Simulation summary

crystal & symmetry & theory & result \\
\hline
GaIn$_{3}$SSe$_{3}$ & P3m1 & PBE+D3(BJ) & cell volume (8 atoms) 216.5 Å³ \\
Cl$_{8}$NW$_{2}$ & P$\bar{1}$ & rev-vdW-DF2 & cell volume 267.1 Å³; number of atoms in the cell 11 \\